With PBEsol on HSE06 bands, we obtain for conduction electrons in chalcopyrite MgGeAs₂ a drift mobility at 300 K of 3700 cm²/(V s), a weighted mobility at 300 K of 130 cm²/(V s), a diffusion coefficient at 300 K of 96 cm²/s, a momentum relaxation time at 300 K of 250 fs, an acoustic branches share of resistance to nearest 5 percent of 5 and a conductivity mass at 300 K of 0.12 m_e.